First-principles data

We ran optB88-vdW on Au2AgSb in P4/mmm and found that its unit cell volume is 90.31 Å³ and its number of formula units Z is 1.
We ran r2SCAN meta-GGA on La4COBr2 in P-3m1 and found that its unit cell volume (Z = 1) is 191.8 Å³.
When AgSeF5 in Fmm2 is calculated with rev-vdW-DF2, the conventional cell volume is 512.7 Å³ and the number of atoms in the cell is 28.
We ran r2SCAN meta-GGA on Sc4Ru7Ge6 in Im-3m and found that its cell volume is 533.5 Å³ and its number of atoms in the cell is 34.
When NaCrSe2 in R-3m is calculated with GGA-PBE, the unit cell volume (hexagonal axes, Z = 3) is 253.2 Å³.
When La2Pt2BiSb in P-4m2 is calculated with GGA-PBE, the volume of the unit cell is 167.5 Å³, the number of formula units Z is 1 and the volume per atom is 27.92 Å³.
When Sc4CSeS2 in Cmmm is calculated with GGA-PBEsol, the volume of the unit cell (16 atoms) is 263.8 Å³.
We ran PET-OMat-S (machine-learned potential) on La2FeCoSi2 in P-4m2 and found that its unit cell volume (Z = 1) is 119.3 Å³.
We ran GGA-PBE on In5GaAl2P8 in Amm2 and found that its unit cell volume is 773.7 Å³, its number of formula units Z is 2 and its volume per atom is 24.18 Å³.
We ran TM on Hf5Cd in P4/mmm and found that its unit-cell volume is 128.8 Å³ and its number of atoms in the cell is 6.
When In4P3As in P3m1 is calculated with PET-MAD-S 1.6 (machine-learned potential), the unit cell volume (8 atoms) is 211.0 Å³.
We ran r2SCAN meta-GGA on PdSnF8 in C2 and found that its cell volume is 255.8 Å³, its number of atoms in the cell is 20 and its volume per atom is 12.79 Å³.
When TiIrGe in Pnma is calculated with r2SCAN meta-GGA, the unit cell volume (Z = 4) is 182.8 Å³.
We ran GGA-PBEsol on AgAuSn8 in C222 and found that its cell volume is 498.7 Å³ and its number of atoms in the cell is 20.
When K5AuBi2 in R-3m is calculated with r2SCAN meta-GGA, the unit cell volume (hexagonal axes) is 925.4 Å³ and the number of formula units Z is 3.
When CsScSe2 in R-3m is calculated with HSE06 hybrid DFT, the unit cell volume (hexagonal axes, Z = 3) is 350.8 Å³ and the volume per atom is 29.23 Å³.
We ran MACE-MPA-0 (machine-learned potential) on MnRu3 in Pmmm and found that its volume of the conventional unit cell is 54.39 Å³ and its number of atoms in the cell is 4.
When NbMoCdC in P-3m1 is calculated with MS0, the volume of the unit cell (Z = 2) is 120.3 Å³.
We ran GGA-PBEsol on YRu3AlSn in P6_3/mmc and found that its volume of the unit cell (12 atoms) is 214.3 Å³.
We ran optPBE-vdW on Na2In2SeTe3 in C2 and found that its unit cell volume is 596.0 Å³ and its number of atoms in the cell is 16.
We ran SevenNet-l3i5 (machine-learned potential) on Mg2Zr2CoPdIn2 in P-4m2 (remark: doubtful: it relaxed to a cell whose proportions differ from the given one's by over 8%) and found that its unit cell volume is 152.3 Å³, its number of formula units Z is 1 and its volume per atom is 19.04 Å³.
We ran GGA-PBEsol on Pd3Al2GaO6 in C2/m and found that its unit-cell volume is 254.5 Å³ and its number of formula units Z is 2.
When Ba2Ca4HfO8 in I4/mmm is calculated with MACE-MPA-0 (machine-learned potential), the unit cell volume is 523.3 Å³ and the number of formula units Z is 2.
When CrMo7Te16 in P-6m2 is calculated with r2SCAN+rVV10, the volume of the unit cell is 618.2 Å³ and the number of formula units Z is 1.